[r2SCAN meta-GGA] FeMn3Te6 in No. 146: average QTAIM atomic volume of Mn = 13.0 Å³, average QTAIM atomic volume of Fe = 13.0 Å³, average QTAIM atomic volume of Te = 34.7 Å³
[r2SCAN+rVV10 shifted to the HSE06 gap] Ba6Te3Se2S in No. 12: refractive index in the long-wavelength limit = 2.27, optical dielectric constant = 5.13, refractive index at 589 nm = 2.44, optical birefringence (λ → ∞) = 0.007, optical birefringence at 589 nm = 0.002, direct optical absorption onset E_onset at 1 μm⁻¹ = 2.70 eV